According to r²SCAN, AgMnTaS4 [Imma] has a mean Ag Bader volume of 21.3 Å^3, a mean Mn Bader volume of 11.4 Å^3, a mean Ta Bader volume of 12.3 Å^3 and a mean S Bader volume of 24.6 Å^3.
At the r²SCAN level, Sr2PtP2 [C2/m] shows a mean Sr Bader volume of 19.1 Å^3, a mean Pt Bader volume of 26.2 Å^3 and a mean P Bader volume of 27.4 Å^3.
According to r²SCAN, YPd2Au5 [Pbam] has a mean Y Bader volume of 13.0 Å^3, a mean Pd Bader volume of 17.0 Å^3 and a mean Au Bader volume of 19.1 Å^3.
At the r²SCAN level, MnCuAuZn [F-43m] shows a mean Mn Bader volume of 11.3 Å^3, a mean Cu Bader volume of 13.6 Å^3, a mean Au Bader volume of 21.0 Å^3 and a mean Zn Bader volume of 12.2 Å^3.
According to r2SCAN+U, MgNiRhO4 [Imma] has a mean Mg Bader volume of 5.4 Å^3, a mean Ni Bader volume of 8.4 Å^3, a mean Rh Bader volume of 10.9 Å^3 and a mean O Bader volume of 12.6 Å^3.
According to r²SCAN, Sr3Au2Zn9 [Immm] has a mean Sr Bader volume of 18.5 Å^3, a mean Au Bader volume of 26.1 Å^3 and a mean Zn Bader volume of 19.2 Å^3.
According to r²SCAN, Mn5Al2B2 [Cmce] has a mean Mn Bader volume of 12.1 Å^3, a mean Al Bader volume of 12.4 Å^3 and a mean B Bader volume of 8.6 Å^3.
According to r²SCAN, Au5Zn4Sn [P4/mmm] has a mean Au Bader volume of 20.5 Å^3, a mean Zn Bader volume of 11.4 Å^3 and a mean Sn Bader volume of 20.4 Å^3.
According to r2SCAN+rVV10, ZnSn2Bi [R3m] has a mean Zn Bader volume of 17.9 Å^3, a mean Sn Bader volume of 27.4 Å^3 and a mean Bi Bader volume of 33.8 Å^3.
At the r²SCAN level, SrRhAl2 [Cmcm] shows a mean Sr Bader volume of 20.6 Å^3, a mean Rh Bader volume of 36.6 Å^3 and a mean Al Bader volume of 15.6 Å^3.
According to r²SCAN, Ti2FeGe2 [C2/m] has a mean Ti Bader volume of 11.3 Å^3, a mean Fe Bader volume of 13.4 Å^3 and a mean Ge Bader volume of 19.9 Å^3.
At the r²SCAN level, KScP2O7 [P21/c] shows a mean K Bader volume of 20.9 Å^3, a mean Sc Bader volume of 8.3 Å^3, a mean P Bader volume of 2.8 Å^3 and a mean O Bader volume of 16.7 Å^3.